{"compound": "Cu2HgSnTe4", "space_group": "I-42m", "method": "r2SCAN+rVV10", "net magnetic moment [μB/formula unit]": 0.00}
{"compound": "Am₂Mo₃Si₄", "space_group": "P2₁/c, no. 14", "method": "DFT-r2SCAN", "net magnetic moment [μB/formula unit]": 0.00}